Computed values

formula & space group & functional & result \\
\hline
Na4WSe4S & P212121 & r²SCAN & unit cell volume 1093 Å³; number of formula units Z 4 \\
BaLaFeTaO6 & I-4 & r²SCAN & unit cell volume 264.2 Å³; number of formula units Z 2 \\
Ge6Mo5Si6Tc & No. 13 & r²SCAN & unit cell volume 536.4 Å³; number of atoms in the cell 36 \\
HgS2Sn & No. 166 & PET-OMat-S (machine-learned potential) & unit cell volume (hexagonal axes) 557.4 Å³; number of formula units Z 6; volume per atom 23.22 Å³ \\
BLi2Pt3 & No. 212 & vdW-DF-cx & unit cell volume 312.2 Å³; number of formula units Z 4; volume per atom 13.01 Å³ \\
AuCuP & No. 129 & PET-OMat-S (machine-learned potential) & unit cell volume (Z = 2) 97.06 Å³ \\
As2CdO6Pb & No. 146 & LDA & unit cell volume (hexagonal axes) 448.3 Å³; number of atoms in the cell 30; volume per atom 14.94 Å³ \\
Ga2Ge2MgNa & No. 156 & PET-OMat-S (machine-learned potential) & unit cell volume 120.8 Å³; number of formula units Z 1 \\